formula & symmetry & system & theory & result \\
\hline
pyrite-type SnO$_2$ & Pa-3, cubic & O$_{i}$ & r2SCAN with HSE06 band edges & zero-phonon line for hole capture in charge state 0 1.32 eV \\
C & Fd-3m, cubic & Ce$_{C}$ & DD-RSH-CAM & zero-phonon line (ZPL) for electron capture at q = +1 4.05 eV; ⟨ħω⟩ (e⁻ capture, initial q = +1) 67 meV \\